GGA-PBEsol predicts that PtSiS (Pca21, No. 29) (at 10 GPa) has a softest optical mode frequency at q = 0 (negative if unstable) of 122.2 cm-1, a mean clamped-ion dielectric constant of 14.44 and a directionally averaged long-wavelength refractive index of 3.800.
HSE gives Ag3NbS4 (Pmn21, No. 31) a calculated direct gap Eg^dir of 2.27 eV and a calculated electronic band gap Eg with SOC included of 2.02 eV.
r²SCAN gives Fe7Ir (Im-3m, No. 229) a bare plasma frequency ωpl of 5.07 eV, an RMS Fermi velocity of 4.00 ×10⁵ m/s, a ρ·λ of 10.3 ×10⁻¹⁶ Ω m² and a spin polarisation of the current of 41 %.
r²SCAN+rVV10 predicts that CsYbS2 (P63/mmc) has a shortest Yb–S distance of 2.73 Å and a shortest Cs–S distance of 3.45 Å.